Computed values

Sm2Co(SO4)2(TeO3)2 (P-1) by r2SCAN+U shifted to the HSE06 gap (remark: 4f levels left out) => direct absorption onset at α = 1 μm⁻¹ 5.13 eV, calculated offset of the absorption onset above the band gap 0.45 eV, direct absorption onset at α = 10 μm⁻¹ 5.97 eV, direct absorption coefficient at 589 nm 0.00 per μm, ideal solar cell efficiency for a 0.5 μm thick absorber with direct absorption only 0.0 %
Na3NO4 (Pbca) by r2SCAN shifted to the HSE06 gap => direct absorption onset at α = 1 μm⁻¹ 6.81 eV, calculated offset of the absorption onset above the band gap 0.90 eV, direct absorption onset at α = 10 μm⁻¹ 7.33 eV, direct absorption coefficient at 589 nm 0.00 per μm, ideal solar cell efficiency for a 0.5 μm thick absorber with direct absorption only 0.0 %